{"compound": "Ca3Mg4", "space_group": "I4/mmm", "system": "(101) surface, 3.7 Å film", "method": "GGA-PBEsol", "near-Fermi-level density of states (DOS, window half-width ≈ 0.2 eV) [states/eV per atom]": 1.065}
{"compound": "trigonal S3 Sc2 Y1(11-20) surface", "space_group": "P-3m1, trigonal", "system": "3.7 Å film", "method": "HSE", "near-Fermi-level density of states (DOS, window half-width ≈ 0.2 eV) [states/eV per atom]": 0.686}
{"compound": "Fe4Pd4Ni5", "space_group": "I4/m", "system": "(100) surface, 9.4 Å film", "method": "r²SCAN", "near-Fermi-level density of states (DOS, window half-width ≈ 0.2 eV) [states/eV per atom]": 0.668, "degree of spin polarisation around EF [%]": -64.37, "maximum local spin moment [μB]": 3.346}
{"compound": "MoNiP", "space_group": "Pnma", "system": "(010) surface, 10.9 Å film", "method": "GGA-PBEsol", "near-Fermi-level density of states (DOS, window half-width ≈ 0.2 eV) [states/eV per atom]": 0.626}
{"compound": "trigonal Au1 In2 Ni1 Pd1(11-20) surface", "space_group": "P3m1, trigonal", "system": "8.7 Å film", "method": "vdW-DF-C09", "remark": "doubtful", "near-Fermi-level density of states (DOS, window half-width ≈ 0.2 eV) [states/eV per atom]": 0.540}
{"compound": "tetragonal Ag1 Au1 Ba1 Ge2", "space_group": "I-4m2, tetragonal", "method": "HSE03", "near-Fermi-level density of states (DOS, window half-width ≈ 0.2 eV) [states/eV per atom]": 0.329}
{"compound": "Ti2MoNi", "space_group": "P4/mmm", "method": "r²SCAN", "near-Fermi-level density of states (DOS, window half-width ≈ 0.2 eV) [states/eV per atom]": 0.887, "average electron speed at the Fermi level [10⁵ m/s]": 3.153, "intraband plasma frequency ωp (isotropic average) [eV]": 4.610, "in-plane Drude plasma frequency [eV]": 4.897, "free-carrier plasma energy in the c direction [eV]": 3.974, "(ρλ)_avg over directions [10⁻¹⁶ Ω m²]": 9.280}
{"compound": "tetragonal Ag1 Cu3 Rh2", "space_group": "P4/mmm, tetragonal", "system": "on the lattice of Rh2AgZn3", "method": "SOGGA11", "near-Fermi-level density of states (DOS, window half-width ≈ 0.2 eV) [states/eV per atom]": 1.137, "degree of spin polarisation around EF [%]": -18.02, "maximum local spin moment [μB]": 0.586}
{"compound": "YScAg4", "space_group": "Cmmm", "method": "HSE12s", "near-Fermi-level density of states (DOS, window half-width ≈ 0.2 eV) [states/eV per atom]": 0.345}
{"compound": "cubic Al1 Co2 Cu1", "space_group": "Fm-3m, cubic", "method": "revTPSS", "near-Fermi-level density of states (DOS, window half-width ≈ 0.2 eV) [states/eV per atom]": 1.107, "average electron speed at the Fermi level [10⁵ m/s]": 2.228, "degree of spin polarisation around EF [%]": -76.50, "maximum local spin moment [μB]": 0.642}
{"compound": "tetragonal Cu1 Zn4", "space_group": "I4/mmm, tetragonal", "method": "r²SCAN+SOC", "near-Fermi-level density of states (DOS, window half-width ≈ 0.2 eV) [states/eV per atom]": 0.254}
{"compound": "Au2AgPd2Zn2", "space_group": "C2/m", "method": "TM", "near-Fermi-level density of states (DOS, window half-width ≈ 0.2 eV) [states/eV per atom]": 0.295}